NiHfTe2 in Cmce; r2SCAN+rVV10; interband contribution to ε2 at 3 eV: 8.4; interband contribution to ε2 at 5 eV: 7.6
GaPd5Sc in P4/mmm; r2SCAN; interband contribution to ε2 at 3 eV: 16; interband contribution to ε2 at 5 eV: 6.9
RhMg2Si2 in C2/m; r2SCAN; interband contribution to ε2 at 0.5 eV: 46; interband contribution to ε2 at 0.75 eV: 37; interband contribution to ε2 at 1 eV: 36; interband contribution to ε2 at 1.25 eV: 24; interband contribution to ε2 at 1.5 eV: 17; interband contribution to ε2 at 2 eV: 15
Ag3Zn4 in Immm; r2SCAN; interband contribution to ε2 at 3 eV: 8.9; interband contribution to ε2 at 5 eV: 2.9
Bi2Zr6P in P-62m; r2SCAN; interband contribution to ε2 at 0.5 eV: 43; interband contribution to ε2 at 0.75 eV: 38; interband contribution to ε2 at 1 eV: 26; interband contribution to ε2 at 1.25 eV: 34; interband contribution to ε2 at 1.5 eV: 32; interband contribution to ε2 at 2 eV: 24
SnPd2Mg2 in P4/mbm; r2SCAN; interband contribution to ε2 at 0.5 eV: 80; interband contribution to ε2 at 0.75 eV: 70; interband contribution to ε2 at 1 eV: 42; interband contribution to ε2 at 1.25 eV: 36; interband contribution to ε2 at 1.5 eV: 34; interband contribution to ε2 at 2 eV: 14
Y3AlN in Pm-3m; r2SCAN; interband contribution to ε2 at 0.5 eV: 0.00; interband contribution to ε2 at 0.75 eV: 0.00; interband contribution to ε2 at 1 eV: 0.29; interband contribution to ε2 at 1.25 eV: 8.2; interband contribution to ε2 at 1.5 eV: 16; interband contribution to ε2 at 2 eV: 25
Ga2Zn2Mg3 in Immm; r2SCAN; interband contribution to ε2 at 0.5 eV: 57; interband contribution to ε2 at 0.75 eV: 24; interband contribution to ε2 at 1 eV: 16; interband contribution to ε2 at 1.25 eV: 17; interband contribution to ε2 at 1.5 eV: 19; interband contribution to ε2 at 2 eV: 49
HfNb2Ga4 in I4/mmm; r2SCAN; interband contribution to ε2 at 3 eV: 17; interband contribution to ε2 at 5 eV: 12
Ir6YSi4 in P-6m2; r2SCAN; interband contribution to ε2 at 3 eV: 16; interband contribution to ε2 at 5 eV: 11
Ga2Sr3GeSi in Imm2; r2SCAN; interband contribution to ε2 at 0.5 eV: 3.4; interband contribution to ε2 at 0.75 eV: 3.9; interband contribution to ε2 at 1 eV: 10; interband contribution to ε2 at 1.25 eV: 10; interband contribution to ε2 at 1.5 eV: 9.8; interband contribution to ε2 at 2 eV: 13
Hf2Ir3Pt3 in Pmmm; r2SCAN; interband contribution to ε2 at 0.5 eV: 23; interband contribution to ε2 at 0.75 eV: 23; interband contribution to ε2 at 1 eV: 28; interband contribution to ε2 at 1.25 eV: 26; interband contribution to ε2 at 1.5 eV: 24; interband contribution to ε2 at 2 eV: 20
InSc2N in Cmcm; r2SCAN; interband contribution to ε2 at 3 eV: 14; interband contribution to ε2 at 5 eV: 7.8
InNi3 in I4/mmm; r2SCAN; interband contribution to ε2 at 0.5 eV: 88; interband contribution to ε2 at 0.75 eV: 60; interband contribution to ε2 at 1 eV: 57; interband contribution to ε2 at 1.25 eV: 39; interband contribution to ε2 at 1.5 eV: 27; interband contribution to ε2 at 2 eV: 15
SnCd2Th in P4/mmm; r2SCAN; interband contribution to ε2 at 3 eV: 8.4; interband contribution to ε2 at 5 eV: 11
IrLaGeN in P4/nmm; r2SCAN; interband contribution to ε2 at 3 eV: 9.9; interband contribution to ε2 at 5 eV: 8.1
V2YB6 in P6/mmm; r2SCAN; interband contribution to ε2 at 3 eV: 13; interband contribution to ε2 at 5 eV: 8.5
Al5RuZr in P4/mmm; r2SCAN; interband contribution to ε2 at 3 eV: 12; interband contribution to ε2 at 5 eV: 10
RuNiZr2 in P4/mmm; r2SCAN; interband contribution to ε2 at 0.5 eV: 87; interband contribution to ε2 at 0.75 eV: 59; interband contribution to ε2 at 1 eV: 34; interband contribution to ε2 at 1.25 eV: 27; interband contribution to ε2 at 1.5 eV: 23; interband contribution to ε2 at 2 eV: 18
SnNi2La in Pnma; r2SCAN; interband contribution to ε2 at 0.5 eV: 38; interband contribution to ε2 at 0.75 eV: 38; interband contribution to ε2 at 1 eV: 36; interband contribution to ε2 at 1.25 eV: 35; interband contribution to ε2 at 1.5 eV: 28; interband contribution to ε2 at 2 eV: 22
Pd6NiCo in P4/mmm; r2SCAN; interband contribution to ε2 at 0.5 eV: 82; interband contribution to ε2 at 0.75 eV: 48; interband contribution to ε2 at 1 eV: 44; interband contribution to ε2 at 1.25 eV: 36; interband contribution to ε2 at 1.5 eV: 29; interband contribution to ε2 at 2 eV: 19
GaCuRhCa2 in Imm2; r2SCAN; interband contribution to ε2 at 3 eV: 8.0; interband contribution to ε2 at 5 eV: 4.2
Ru6NbTi5 in Immm; r2SCAN; interband contribution to ε2 at 3 eV: 29; interband contribution to ε2 at 5 eV: 15
AlCuMg in Fmmm; r2SCAN; interband contribution to ε2 at 0.5 eV: 67; interband contribution to ε2 at 0.75 eV: 74; interband contribution to ε2 at 1 eV: 50; interband contribution to ε2 at 1.25 eV: 38; interband contribution to ε2 at 1.5 eV: 31; interband contribution to ε2 at 2 eV: 29